Simulation summary

Crystal, Symmetry, Case, Functional, "r2SCAN Ziman electron-phonon resistivity at 77 K, SOC-corrected where applicable [μΩ·cm]"
Mg2HfZr2, I4/mmm, -, "the Boltzmann equation for a metal (r2SCAN, scaled by Ziman's formula, with PBEsol's spin-orbit correction)", 4.99
YPd2Au, P4/mmm, spin-orbit: if heavy, "the Boltzmann equation for a metal (r2SCAN, scaled by Ziman's formula, with PBEsol's spin-orbit correction)", 2.17
CsCl-type HfOs, -, -, "the Boltzmann equation for a metal (r2SCAN, scaled by Ziman's formula, with PBEsol's spin-orbit correction)", 0.69
Hf3SiC, Cmcm, -, "the Boltzmann equation for a metal (r2SCAN, scaled by Ziman's formula, with PBEsol's spin-orbit correction)", 4.19